DFT results

compound  space group  system  theory  result
PuS2Br2  C2/m  -  r2SCAN+rVV10  mean Bader charge (Pu) 1.96 e; mean Bader charge (S) -0.39 e; mean Bader charge (Br) -0.59 e
Hf1 Ni11 P1  #12  -  r²SCAN  net moment 0.28 μB/atom
vacancy-ordered double perovskite Rb₂TeBr₆  #225  p-type transport  r2SCAN + SOC  Seebeck coefficient at 900 K (doping 1e+18 per cm³) 753 μV/K; Seebeck coefficient at 900 K (doping 1e+19 per cm³) 555 μV/K; Seebeck coefficient at 900 K (doping 1e+20 per cm³) 355 μV/K; Seebeck coefficient at 900 K (doping 1e+21 per cm³) 150 μV/K
C₄H₁₆Mn₂N₂O₁₄P₂  #14  -  r2SCAN+U+rVV10  energy of formation -1.24 eV/atom